DFT results

Calculations on Ga₃CaBa₃ [P6₃/mmc] with r²SCAN yield a formation energy from the elements of -0.41 eV/atom.
With r²SCAN, we obtain for Au₅Ag₂Pt₂ [P1̄] an elastic modulus c11 of 226 GPa, an elastic modulus c12 of 138 GPa, an elastic modulus c13 of 130 GPa, an elastic modulus c22 of 225 GPa, an elastic modulus c23 of 133 GPa and an elastic modulus c33 of 224 GPa.
Calculations on the magnesium germanium arsenide (001)/cubic cadmium sulfide (100) heterojunction with r2SCAN+rVV10 with dielectric-dependent hybrid r2SCAN band edges (remark: not checked against measurements) yield a valence-band edge of MgGeAs₂ above that of CdS of 1.18 eV and a conduction-band edge of MgGeAs₂ above that of CdS of 0.26 eV.
With HSE06@PBE, we obtain for tetragonal TaNaO₃ [P4/mbm] a computed energy band gap of 4.13 eV. In experiments on TaNaO3 (orthorhombic, Pnma), the band gap is 4.1 eV (direct).